Computed values

Compound & Space group & Theory & Remark & Result \\
\hline
V2MoO8 & Cmm2 & DFT (r2SCAN) & signs depend on the cell's orientation & SHG coefficient d32 21.6 pm/V; SHG coefficient d31 21.1 pm/V; SHG coefficient d33 3.27 pm/V \\
Cu2InAlSeS3 & P1 & DFT (r2SCAN) & signs depend on the cell's orientation & SHG coefficient d32 -22.8 pm/V; SHG coefficient d22 -14.2 pm/V; SHG coefficient d31 12.4 pm/V; SHG coefficient d23 -10.0 pm/V; SHG coefficient d33 -5.96 pm/V; SHG coefficient d16 -5.16 pm/V \\
Ba5Nb2O10 & Cmc21 & DFT (r2SCAN) & signs depend on the cell's orientation & SHG coefficient d32 -1.72 pm/V; SHG coefficient d31 1.51 pm/V; SHG coefficient d33 0.24 pm/V \\
AgHgAsS3 & Cc & DFT (r2SCAN) & signs depend on the cell's orientation & SHG coefficient d12 -44.5 pm/V; SHG coefficient d33 -40.6 pm/V; SHG coefficient d11 24.9 pm/V; SHG coefficient d31 23.3 pm/V; SHG coefficient d32 22.3 pm/V; SHG coefficient d13 12.3 pm/V \\
LiNbO3-type zinc metagermanate & - & DFT (r2SCAN) & signs depend on the cell's orientation & SHG coefficient d31 0.76 pm/V; SHG coefficient d22 0.40 pm/V; SHG coefficient d33 -0.17 pm/V \\
GaGeAsS & P3m1 & DFT (r2SCAN) & signs depend on the cell's orientation & SHG coefficient d22 14.0 pm/V; SHG coefficient d31 11.1 pm/V; SHG coefficient d33 9.53 pm/V \\
Bi5Nb3O15 & Pnc2 & DFT (r2SCAN) & signs depend on the cell's orientation & SHG coefficient d33 9.72 pm/V; SHG coefficient d32 2.45 pm/V; SHG coefficient d31 1.79 pm/V \\
wurtzite cadmium telluride & P63mc & DFT (r2SCAN) & signs depend on the cell's orientation & SHG coefficient d33 70.7 pm/V; SHG coefficient d31 -28.9 pm/V \\
Pb3Zn3WO6(PO4)2 & P321 & DFT (r2SCAN) & signs depend on the cell's orientation & SHG coefficient d11 -3.08 pm/V \\
strontium zinc oxysulfide & P63mc & DFT (r2SCAN) & signs depend on the cell's orientation & SHG coefficient d33 -4.07 pm/V; SHG coefficient d31 -0.15 pm/V \\
Cd2GeSiP4 & I-4 & DFT (r2SCAN) & signs depend on the cell's orientation & SHG coefficient d14 99.1 pm/V; SHG coefficient d31 -13.8 pm/V \\
CaSb2F12 & C2 & DFT (r2SCAN) & signs depend on the cell's orientation & SHG coefficient d22 -0.16 pm/V; SHG coefficient d16 0.16 pm/V; SHG coefficient d23 0.00 pm/V; SHG coefficient d14 0.00 pm/V \\
Zn4P6N12Se & I-43m & DFT (r2SCAN) & signs depend on the cell's orientation & SHG coefficient d14 3.07 pm/V \\
CaB2N2H10 & C2 & DFT (r2SCAN) & signs depend on the cell's orientation & SHG coefficient d22 0.37 pm/V; SHG coefficient d23 -0.35 pm/V; SHG coefficient d14 -0.23 pm/V; SHG coefficient d16 0.09 pm/V \\
BaAgIrF6 & P312 & DFT (r2SCAN) & signs depend on the cell's orientation & SHG coefficient d22 -0.27 pm/V \\
LaSnSbO6 & P312 & DFT (r2SCAN) & signs depend on the cell's orientation & SHG coefficient d22 -0.24 pm/V \\